When Al$_8$P$_7$As (R3m) is calculated with PBEsol, the long-wavelength refractive index (mean over directions) is 2.906 and the birefringence (extraordinary less ordinary index) is -0.001.